At the HSE06 hybrid DFT level, Gd₂O₂(CO₃) [Cmcm] shows a strongest infrared line in HSE06 of 1515 cm⁻¹, a strength of the strongest infrared line in HSE06 of 2041 km/mol per formula unit, a strength per volume of all the infrared lines in HSE06 of 68.46 km/mol per Å³, a share of the strongest infrared line in the strength of all, in HSE06 of 29 % and a highest vibration at Γ, without the longitudinal shift, in HSE06 of 1613 cm⁻¹.